DFT results

Task: estimate the HSE06 hybrid DFT result for Ag2HgCl2Br2 in C2.
Answer: cell volume per atom 32.3 Å3/atom